Computed values

formula	symmetry	functional	result
barium tantalum oxynitride	#26	PBE	unit cell volume 145.0 Å³; number of atoms in the cell 10
In$_2$AlGaP$_3$As	#8	GFN1-xTB (tight binding)	unit cell volume 382.0 Å³; number of formula units Z 2
ordered Mg$_{0.75}$Zn$_{0.25}$O	#123	PBEsol	unit cell volume 75.57 Å³; number of atoms in the cell 8; volume per atom 9.446 Å³
Sc$_3$GeTe$_2$	#71	PET-OMAD-S (machine-learned potential)	unit cell volume (Z = 2) 276.9 Å³
Al$_4$TeSeO$_2$	#42	PBE	unit cell volume 770.1 Å³; number of formula units Z 4
Cs$_3$Cr$_2$SnCl$_9$	#5	r2SCAN+U+rVV10	unit cell volume 853.2 Å³; number of atoms in the cell 30; volume per atom 28.44 Å³
YRu$_4$B$_4$	#137	r2SCAN	unit cell volume (18 atoms) 208.6 Å³
ordered Sc$_{0.5}$In$_{0.25}$Al$_{0.25}$N	#156	PBE	unit cell volume 111.0 Å³; number of atoms in the cell 8
CaMgPt$_2$Ga$_2$	#164	r2SCAN	unit cell volume 113.3 Å³; number of formula units Z 1; volume per atom 18.88 Å³
Pt$_2$F$_5$	#15	PBEsol	unit cell volume 420.8 Å³; number of formula units Z 4; volume per atom 15.03 Å³
tetragonal strontium stannate	#140	rigid-ion Morse (force field)	unit cell volume (Z = 4) 267.6 Å³; volume per atom 13.38 Å³
FePt$_3$Ni$_2$	#2	r2SCAN	unit cell volume (Z = 2) 161.9 Å³